| Formula | Space group | System | Theory | Remark | Result |
|---|---|---|---|---|---|
| ordered In0.5Ga0.5S0.5Se0.5 | - | nanosheet, 180°-twisted bilayer, Se-on-S stacking | PBEsol+D3 | - | theoretical smallest direct gap 1.272 eV |
| breithauptite (nickel antimonide) | P63/mmc | (0001) plane strained biaxially by +1% | DFT (PBEsol) | - | lowest optical phonon at the zone centre (negative if imaginary) 125.2 cm⁻¹ |
| Ti2SiGe3 | C2 | (100) surface, 8.7 Å film | r2SCAN meta-GGA | - | density of states within about 0.2 eV of the Fermi level 0.496 states/eV per atom |
| Hf2VN3 | I4/mmm | - | DFT (PBEsol) | - | volume 10.6 Å³ per atom |
| TiTa2NbC4 | I-4m2 | - | DFT (PBEsol) | - | resistivity at 300 K 17.0 μΩ cm |
| Li2CoS2 | I212121 | - | r2SCAN meta-GGA | - | largest atomic moment 2.30 μB; magnetisation 0.00 T; lead of parallel spins over the best other order -79.2 meV per magnetic atom |
| K2S | Fm-3m | - | DFT (PBEsol) | without LO-TO splitting | highest zone-center phonon frequency 166 cm⁻¹ |
| Rb2Bi2ZrSe6 | P-31m | - | HSE06 hybrid DFT | - | theoretical band gap 2.10 eV |